DFT results

Hf₃W₂N₅ (R3̄m)
functional: MACE-MPA-0 (machine-learned potential)
volume of the conventional unit cell (hexagonal axes, 30 atoms): 334.5 Å³

V₄WAl (P4/mmm)
functional: PET-OMat-S (machine-learned potential)
volume of the conventional unit cell (Z = 1): 85.25 Å³

NiPd₅Si₃ (I4̄m2)
functional: SevenNet-l3i5 (machine-learned potential)
volume of the unit cell (Z = 2): 275.7 Å³

Mo₂VReTe₈ (Imm2)
functional: rev-vdW-DF2
volume of the unit cell: 602.9 Å³
number of formula units Z: 2
volume per atom: 25.12 Å³

CaAuAl (Pnma)
functional: r²SCAN
volume of the conventional unit cell (Z = 4): 255.0 Å³
volume per atom: 21.25 Å³

SrHfPdAs₂ (I4̄m2)
functional: PET-OMat-S (machine-learned potential)
unit cell volume (10 atoms): 232.2 Å³
volume per atom: 23.22 Å³

Sr3In2O6 (I4/mmm)
functional: PBEsol
cell volume V: 343.7 Å³
number of atoms in the cell: 22
volume per atom: 15.62 Å³

ScTaNi₂Pt₄ (Pmm2)
functional: r²SCAN
unit-cell volume (8 atoms): 117.7 Å³
volume per atom: 14.71 Å³